Simulation summary

Within HSE06 with spin–orbit coupling, p-type transport in cerium(IV) silicate (#141) is found to have a Seebeck coefficient at 600 K (doping 1e+18 per cm³) of 812 μV/K, a Seebeck coefficient at 600 K (doping 1e+19 per cm³) of 613 μV/K, a Seebeck coefficient at 600 K (doping 1e+20 per cm³) of 415 μV/K and a Seebeck coefficient at 600 K (doping 1e+21 per cm³) of 219 μV/K.

Within HSE06 with spin–orbit coupling, CB electrons in Hg2MgSe2S (#36) is found to have a Seebeck coefficient at 600 K (doping 1e+18 per cm³) of -321 μV/K, a Seebeck coefficient at 600 K (doping 1e+19 per cm³) of -145 μV/K and a Seebeck coefficient at 600 K (doping 1e+20 per cm³) of -45 μV/K.

P-type transport in SnScAuTe3 (#11) was studied in r2SCAN with spin–orbit coupling (remark: The undoped crystal's own electrons and holes change the coefficient by 10 μV/K or more up to 10¹⁹ per cm³ at 600 K and up to 10²⁰ at 900 K, and the second set's often at heavier doping and lower temperature too. Those values hang on the gap, and on giving electrons and holes the same relaxation time. r2SCAN usually makes a gap too narrow. HSE06 gives these bands a gap of 0.54 eV), where its Seebeck coefficient at 600 K (doping 1e+18 per cm³) equals 96 μV/K, its Seebeck coefficient at 600 K (doping 1e+19 per cm³) equals 270 μV/K, its Seebeck coefficient at 600 K (doping 1e+20 per cm³) equals 197 μV/K and its Seebeck coefficient at 600 K (doping 1e+21 per cm³) equals 45 μV/K.

Within r2SCAN with spin–orbit coupling, p-type transport in Cd5SeS4 (#160) is found to have a Seebeck coefficient at 600 K (doping 1e+18 per cm³) of 526 μV/K, a Seebeck coefficient at 600 K (doping 1e+19 per cm³) of 330 μV/K, a Seebeck coefficient at 600 K (doping 1e+20 per cm³) of 157 μV/K and a Seebeck coefficient at 600 K (doping 1e+21 per cm³) of 59 μV/K.